First-principles data

Crystal	Space group	Method	Energy above hull (E_hull) [meV/atom]	Atomization energy per atom [eV per atom]	Electronic density of states at the Fermi level N(EF) [per eV per atom]	Unenhanced Sommerfeld coefficient γ [mJ/(mol K²)]	Mass density [g/cm^3]
Y2ZrGa2	P4/mbm	r²SCAN	90	4.47	0.55	6.50	5.74